1. Rb2CuAs (Cmcm): r2SCAN+rVV10 shifted to the HSE06 gap refractive index at 589 nm (along a) 2.56, refractive index at 589 nm (along b) 3.04, refractive index at 589 nm (along c) 3.16
2. Fe3CrV4O16 (C2): r2SCAN+U shifted to the HSE06 gap refractive index at 589 nm (at 31° from c) 2.29, refractive index at 589 nm (along b) 2.35, refractive index at 589 nm (at 48° from a) 2.38
3. CeRb2S6Y2 (C2/m, No. 12): r2SCAN+rVV10 shifted to the HSE06 gap refractive index at 589 nm (perpendicular to the ab plane) 2.12, refractive index at 589 nm (along a) 2.38, refractive index at 589 nm (along b) 2.39
4. B4Cs2GeS9 (C2, No. 5): r2SCAN+rVV10 shifted to the HSE06 gap refractive index at 589 nm (at 4° from c) 2.08, refractive index at 589 nm (along b) 2.14, refractive index at 589 nm (nearly perpendicular to the bc plane) 2.20
5. O4PtSn (Cmmm, No. 65): r2SCAN shifted to the HSE06 gap refractive index at 589 nm (along a) 2.39, refractive index at 589 nm (along b) 2.29, refractive index at 589 nm (along c) 2.58
6. TlZrPS5 (P-1): r2SCAN+rVV10 shifted to the HSE06 gap refractive index at 589 nm (at 12° from a) 2.52, refractive index at 589 nm (at 22° from c) 2.64, refractive index at 589 nm (nearly perpendicular to the ac plane) 2.73
7. BiGaSe3 (P21/m, No. 11): r2SCAN+rVV10 shifted to the HSE06 gap refractive index at 589 nm (nearly perpendicular to the ab plane) 3.22, refractive index at 589 nm (along b) 3.36, refractive index at 589 nm (at 4° from a) 3.97
8. EuN8OSi6 (Imm2, No. 44): r2SCAN shifted to the HSE06 gap refractive index at 589 nm (along a) 1.92, refractive index at 589 nm (along b) 1.90, refractive index at 589 nm (along c) 1.91
9. CsTl2Sn2Cl7 (Imm2): r2SCAN+rVV10 shifted to the HSE06 gap refractive index at 589 nm (along a) 2.32, refractive index at 589 nm (along b) 2.18, refractive index at 589 nm (along c) 2.12
10. Ba2GaO6Ta (R-3m, No. 166): r2SCAN shifted to the HSE06 gap refractive index at 589 nm (across c) 2.05, refractive index at 589 nm (along c) 2.07
11. Tl2PuSbTe4 (P2/m): r2SCAN+rVV10 shifted to the HSE06 gap refractive index at 589 nm (at 32° from c) 4.85, refractive index at 589 nm (at 50° from a) 5.15, refractive index at 589 nm (along b) 5.29
12. Ga3InTe4 (P63mc, No. 186): r2SCAN+rVV10 shifted to the HSE06 gap refractive index at 589 nm (across c) 3.43, refractive index at 589 nm (along c) 3.34